DFT results

RbSe$_{2}$Sm (space group R$\bar{3}$m, #166) | r2SCAN+rVV10 | one-dimensional rms displacement of Rb atoms at 298 K 0.128 Å | one-dimensional rms displacement of Sm atoms at 298 K 0.094 Å | one-dimensional rms displacement of Se atoms at 298 K 0.098 Å